tetragonal BiSnAg2Au2(100) slab (I4mm, #107), t_film = 8.3 Å; DFT-LDA; computed energy gap 0.00 eV